Computed values

We ran PW91 on AlBN2 (R3m) (biaxial ε∥ = +3%, (0001) plane) and found that its calculated lowest direct band-gap energy E_dir is 3.943 eV.

When AgBaSF (P4/nmm) is calculated with LDA (VWN), the average electron effective mass is 0.34 mₑ.

We ran r2SCAN+U on V4NaO5 (Cm) and found that its E_form is -2.17 eV atom⁻¹.

When copper niobium sulfide (I-42m) is calculated with r2SCAN+rVV10, the net magnetization is 0.00 Bohr magnetons per atom.

We ran HSE06+D3 on potassium plumbate (Cmc21) and found that its E_form is -1.29 eV atom⁻¹.

We ran PBEsol on Zn2Cd2S3Se (P3m1) and found that its calculated lowest direct band-gap energy E_dir is 0.965 eV.

When AlLiGeO4 (P6422) is calculated with r2SCAN+rVV10 (remark: without LO-TO splitting), the maximum zone-center phonon frequency (no LO-TO splitting) is 1000 cm^-1.

When Nb2TaTi (P4mm) is calculated with MACE-MPA-0 (machine-learned potential), the lowest zone-center optical phonon frequency (negative if imaginary) is 91.89 cm^-1.

Experimentally, YS (Fm-3m) at ambient pressure has a band gap of 0 eV (a metal, no gap). When rock-salt yttrium monosulfide (Fm-3m) (external pressure of 1.5 GPa) is calculated with PBE, the calculated band gap is 0.00 eV.

When BeZnS2 (P3m1) is calculated with MS2, the harmonic average of the effective mass of holes over crystal directions is 0.577 mₑ.

When Ca2ThO4 (Cmcm) is calculated with r2SCAN+rVV10, the volume per atom is 14.5 Å3/atom.

In the lab, CrMnLiF6 (trigonal, P321) shows a density of 3.64 g/cm³ (pycnometry). We ran PBE on CrMnLiF6 (P2/c) and found that its D_calc is 2.86 g cm⁻³, its energy above the convex hull of competing phases is 28 meV/atom and its cohesive energy per atom is 4.44 eV atom⁻¹.